- Ba4Zn2Si21 (space group Ama2): r2SCAN meta-GGA volume of the conventional unit cell 2249 Å³, number of atoms in the cell 108
- ThTaN3 (space group R3m): r2SCAN meta-GGA conventional cell volume (hexagonal axes, 15 atoms) 205.3 Å³
- CsPN2 (space group Fd-3m): DFT (PBEsol) cell volume 438.3 Å³, number of atoms in the cell 32
- SnTiO2Se (space group Pmm2): DFT (PBE) cell volume V (Z = 1) 95.36 Å³
- Fe10OF19 (space group Amm2): r²SCAN+U unit cell volume (Z = 2) 724.8 Å³
- YPdZn4 (space group R3m): SevenNet-l3i5 (machine-learned potential) conventional cell volume (hexagonal axes) 310.1 Å³, number of formula units Z 3
- CaLaIn6 (space group P4/mmm): r2SCAN meta-GGA cell volume V (8 atoms) 211.1 Å³
- SnSiO4 (space group Cmmm): rigid-ion Morse (force field) volume of the conventional unit cell 121.0 Å³, number of formula units Z 2
- MgCdZnS3 (space group R3m): HSE06 hybrid DFT volume of the unit cell (hexagonal axes, 18 atoms) 408.4 Å³
- BaSnF4 (space group P21): DFT (PBE) cell volume 237.0 Å³, number of atoms in the cell 12, volume per atom 19.75 Å³
- Nb2CSe2 (space group R-3m): r²SCAN+D4 volume of the conventional unit cell (hexagonal axes, 15 atoms) 263.1 Å³
- KHg2 (space group Imma): r2SCAN meta-GGA cell volume 380.9 Å³, number of formula units Z 4, volume per atom 31.74 Å³
- TlPbSF (space group R3m): r²SCAN+rVV10 conventional cell volume (hexagonal axes) 282.0 Å³, number of formula units Z 3
- rock-salt PbTe (space group Fm-3m): DFT (PBEsol) conventional cell volume (Z = 4) 267.6 Å³, volume per atom 33.45 Å³
- Mg2ZnSe2Te (space group I-4m2): DFT (PBEsol) unit-cell volume 324.3 Å³, number of formula units Z 2, volume per atom 27.02 Å³
- Sc5RhIn4 (space group P4/mmm): PET-OMat-S (machine-learned potential) unit cell volume (10 atoms) 214.7 Å³, volume per atom 21.47 Å³
- SnHgS2 (space group C2): r2SCAN meta-GGA (remark: doubtful: it relaxed to a cell whose proportions differ from the given one's by over 8%) volume of the unit cell (Z = 2) 203.1 Å³
- Hg3Zn2Se2Te3 (space group R3m): PET-OMat-S (machine-learned potential) cell volume (hexagonal axes) 944.7 Å³, number of atoms in the cell 30
- Ti2Rh5Ni2Al5 (space group P4mm): SevenNet-l3i5 (machine-learned potential) unit cell volume (Z = 1) 190.7 Å³
- Sc3Y2Al2N7 (space group R-3m): DFT (PBEsol) conventional cell volume (hexagonal axes, Z = 3) 471.3 Å³, volume per atom 11.22 Å³
- TlCuSnCl6 (space group P-31c): r²SCAN+rVV10 volume of the conventional unit cell 499.5 Å³, number of atoms in the cell 18, volume per atom 27.75 Å³
- Zr8GaCo3 (space group P422): TM unit cell volume (12 atoms) 221.9 Å³
- Pd4Pt2Si3 (space group Amm2): r2SCAN meta-GGA conventional cell volume 258.4 Å³, number of atoms in the cell 18, volume per atom 14.36 Å³
- Hf4Ta3NbN4 (space group I4mm): HSE06 hybrid DFT unit cell volume 338.1 Å³, number of atoms in the cell 24
- Cu2Pt3 (space group P-3m1): AM05 unit-cell volume (5 atoms) 72.87 Å³
- CsGeCl3 (space group R3m): r2SCAN meta-GGA conventional cell volume (hexagonal axes) 481.2 Å³, number of formula units Z 3, volume per atom 32.08 Å³
- Mg2SOCl2 (space group C2): HSE06+D3 unit-cell volume (12 atoms) 227.5 Å³
- Cu8Ge (space group I4/mmm): SevenNet-0 (machine-learned potential) conventional cell volume 221.3 Å³, number of formula units Z 2
- MgZnW2O8 (space group P2): DFT (PBE) volume of the unit cell (12 atoms) 136.4 Å³
- spinel CoO2: r²SCAN+U unit cell volume (Z = 16) 492.0 Å³
- L11 AgSbTe2: PET-OMat-S (machine-learned potential) conventional cell volume (hexagonal axes, Z = 3) 343.5 Å³
- BaCo2NbN3 (space group P4/nmm): r2SCAN meta-GGA volume of the unit cell (Z = 2) 197.5 Å³